First-principles data

[r2SCAN] Sr4Pd4Sn3 in C2/c, no. 15: average Bader charge of Sr = 1.35 e, average Bader charge of Pd = -1.03 e, average Bader charge of Sn = -0.42 e
[r2SCAN+rVV10] C19H13NO in P-1: average Bader charge of C = 0.09 e, average Bader charge of H = 0.07 e, average Bader charge of O = -1.22 e, average Bader charge of N = -1.35 e
[r2SCAN+rVV10] C8H12O4S in P21, no. 4: average Bader charge of C = 0.48 e, average Bader charge of H = 0.06 e, average Bader charge of O = -1.14 e, average Bader charge of S = 0.02 e
[r2SCAN] Al2SbO6 in P42/mnm, no. 136: average Bader charge of Al = 2.60 e, average Bader charge of Sb = 3.12 e, average Bader charge of O = -1.39 e
[r2SCAN+rVV10] Cs2Mg2Te2Se in C2/m, no. 12: average Bader charge of Cs = 0.77 e, average Bader charge of Mg = 1.62 e, average Bader charge of Te = -1.60 e, average Bader charge of Se = -1.59 e
[r2SCAN] HoMoO4F in P21/c: average Bader charge of Ho = 2.33 e, average Bader charge of Mo = 2.78 e, average Bader charge of O = -1.08 e, average Bader charge of F = -0.80 e
[r2SCAN] YCuSnSe3 in Cmcm, no. 63: average Bader charge of Y = 1.92 e, average Bader charge of Cu = 0.28 e, average Bader charge of Sn = 1.04 e, average Bader charge of Se = -1.08 e
[r2SCAN] Ba6Pd2AgAu in R3, no. 146: average Bader charge of Ba = 1.03 e, average Bader charge of Pd = -1.65 e, average Bader charge of Ag = -1.36 e, average Bader charge of Au = -1.53 e